DFT results

compound & symmetry & theory & resistivity times mean free path along worst axis [×10⁻¹⁶ Ω m²] \\
\hline
Ta3P & P42/n & r²SCAN & 26.7 \\